DFT (r2SCAN) gives ScNbNi2Sn2 (space group R3m) (at 600 K) an a-axis lattice thermal conductivity of 6.0 W/m·K, a κ_L along b of 6.0 W/m·K and a LTC along the c-axis of 5.1 W/m·K. r²SCAN+rVV10 predicts that ZrS3(001) on a LiAlSi(110) substrate has a work of separation (WoS) of 0.813 J m⁻², a shortest nearest-neighbor distance across the interface of 2.16 Å and a potential step due to the interface dipole of 1.18 eV. DFT (LDA) gives NbZrTi2N4 (space group Pmm2) a N(E) within ~0.2 eV of E_F of 0.462 states/eV per atom. hybrid DFT (HSE06) predicts that Sr2Cu2BiSb (space group C2/m) has a cell volume per atom of 27.1 A^3/atom. DFT (r2SCAN) gives a neutral vacancy on the Zr sublattice in HfZr2 (space group P6/mmm) (36 atoms/cell) a N(E) within ~0.4 eV of E_F of 0.958 states/eV per atom. hybrid DFT (HSE06) predicts that Sr4MgFe3O12 (space group Im-3m) has a calculated single-spin-channel band gap of 2.18 eV. r²SCAN+rVV10 predicts that Au(100) on a CsGeI3(11-20) substrate (remark: this method failed a lab check: work of separation) has a work of separation (WoS) of 0.491 J m⁻². r²SCAN+rVV10 predicts that W3MoSe4S4 (space group P3m1) (at 300 K) has a frequency at 50% cumulative lattice thermal conductivity for 100 nm grains of 100 cm⁻¹ and a frequency at 90% cumulative lattice thermal conductivity for 100 nm grains of 144 cm⁻¹. DFT (r2SCAN) predicts that Na2W4O13 (space group C2/m) has a hole effective mass along the b axis of 1.2 mₑ. DFT (r2SCAN) predicts that Bi6MgO4(PO4)4 (space group P-1) has an average Bader volume of Bi of 18.5 Å³, an average Bader volume of Mg of 5.5 Å³, an average Bader volume of P of 2.8 Å³ and an average Bader volume of O of 14.2 Å³. r²SCAN+U gives PaPuO4 (space group I41/amd) a local magnetic moment on Pa of 0.11 μB and a local magnetic moment on Pu of 4.37 μB. DFT-PBEsol gives PbSi2Ge3 (space group C2221) a cell volume per atom of 24.1 A^3/atom. r²SCAN+U gives K3Ni(CO3)(PO4) (space group Pmmn) a main component V_zz of the EFG tensor at P of -0.84 ×10²¹ V/m² and an asymmetry parameter of the electric field gradient at P of 0.17. DFT (r2SCAN) gives BaCuIn2Ge (space group I4mm) a Tc with μ* = 0.10 of 0.17 K and a Tc with μ* = 0.16 of 0.00 K. hybrid DFT (HSE06) predicts that Cd3ZnSTe3 (space group R3m) (+3% (11-20) biaxial strain) has a lowest optical-branch frequency at the BZ center (negative for an imaginary mode) of 28.11 cm⁻¹. r²SCAN+U predicts that Ca2AcUO6 (space group R3) has a local magnetic moment on U of 0.91 μB. DFT-PBEsol predicts that KNaBa2Br6 (space group R3) (-0.75% (0001) biaxial strain) has a low-frequency dielectric constant of 6.2. DFT (r2SCAN) gives ScMgZn (space group P-62m) (remark: metallic, and in good metals electrons carry most of the heat) a bulk/shear modulus ratio of 1.80, a longitudinal acoustic velocity of 5.49 km/s, a v_t of 3.10 km/s, an average acoustic velocity of 3.45 km/s, a characteristic Debye temperature Θ of 380 K and a κ_min of 0.89 W/m·K. r²SCAN+rVV10 predicts that Ti2Ni2GeSi (space group P4mm) has a N(E) within ~0.2 eV of E_F of 0.479 states/eV per atom. DFT (r2SCAN) gives Y2BiIrO8 (space group Cmmm) a largest magnetic moment from the spin density integrated over an atomic sphere of 0.81 μB. GAM gives SrPb2V2O8 (space group R-3m) a CBM effective mass of 1.19 mₑ. DFT (LDA) predicts that PbMg2Se3 (space group P21/m) has a harmonic mean of the directional hole effective masses of 0.616 mₑ. DFT (r2SCAN) predicts that SrB2S4 (space group P21/c) has a bulk modulus B_0 of 51 GPa. DFT (r2SCAN) predicts that AuSbOS (space group P21) has a C44 of 3.2 GPa, a C55 of 5.4 GPa, a C66 of 9.1 GPa, a C15 of 0.4 GPa, a C25 of 2.4 GPa and a C35 of 4.2 GPa.